DFT results

## LiSrYS3 (C2/m, #12), pair: Sr Y
a learned potential, in random cells that it relaxed and DFT didn't results
ordering energy from a machine-learning potential, with cells relaxed by the potential rather than by DFT: 66 meV per atom